Simulation summary

compound  symmetry  theory  result
CoPtCu  P4/nmm  DFT-PBEsol  cell volume (6 atoms) 74.33 Å³
Ni2ZnO4  I41/a  DFT-PBEsol  unit cell volume 271.1 Å³; number of formula units Z 4
P3N5  P21/c  DFT-r2SCAN  conventional cell volume 350.1 Å³; number of atoms in the cell 32
MoZn4  Im-3m  DFT-PBEsol  cell volume (Z = 2) 201.6 Å³